Simulation summary

r2SCAN gives Sm3Si6N11 [P4bm] a vibrational Helmholtz free energy at 50 K of 96 meV atom⁻¹, a vibrational Helmholtz free energy at 100 K of 95 meV atom⁻¹, a vibrational Helmholtz free energy at 200 K of 89 meV atom⁻¹, a vibrational Helmholtz free energy at 298 K of 77 meV atom⁻¹, a vibrational Helmholtz free energy at 600 K of 12 meV atom⁻¹ and a vibrational Helmholtz free energy at 1000 K of -126 meV atom⁻¹.

r2SCAN+U+rVV10 predicts that NiRh2F12 [P-1] has a nickel electric field gradient (Vzz) of 2.13 ×10²¹ V/m², an asymmetry parameter of the electric field gradient at Ni of 0.15, a magnitude of CQ(Ni) of 8.34 MHz, a maximum nickel nuclear quadrupole resonance (NQR) frequency of 4.19 MHz, a rhodium electric field gradient (Vzz) of 22.7 ×10²¹ V/m² and an asymmetry parameter of the electric field gradient at Rh of 0.07.

HSE06 gives an isolated sheet of PbFBr a calculated band-gap energy of 4.06 eV.

r2SCAN predicts that Mg5AuZn2 [I4/mcm] has an average Bader charge of Mg of 1.47 e, an average Bader charge of Au of -3.36 e and an average Bader charge of Zn of -2.00 e.

PBEsol predicts that Ba3MgO [Pm-3m] (remark: doubtful) has a directionally averaged linear coefficient of thermal expansion (CTE) at 300 K of 24.65 ppm/K.

PBEsol predicts that NbRu5Al4 [P4/mmm] has a DOS near EF (about ±0.2 eV) of 0.610 states/eV per atom, a Voigt–Reuss–Hill shear modulus of 112.9 GPa, a VRH Young's modulus of 289.8 GPa, an elastic stiffness coefficient c11 of 360.1 GPa, an elastic stiffness coefficient c12 of 151.6 GPa and an elastic stiffness coefficient c13 of 155.2 GPa.

r2SCAN gives the Pt 4f photoelectron line of Cu3Au-type TiPt3 (reference: platinum, in space group 225) an EB referred to the Fermi level of 72.05 eV, a binding energy shift ΔEB of 0.98 eV, a core-level binding energy shift due to initial-state effects of 0.57 eV and a final-state part of the XPS binding energy shift of 0.41 eV.

r2SCAN with spin–orbit coupling gives electrons in the conduction band of InS [P-6m2] a thermoelectric power (TEP) at 600 K with doping of 1e+18 per cubic centimetre of -369 μV K⁻¹, a thermoelectric power (TEP) at 600 K with doping of 1e+19 per cubic centimetre of -184 μV K⁻¹ and a thermoelectric power (TEP) at 600 K with doping of 1e+20 per cubic centimetre of -63 μV K⁻¹.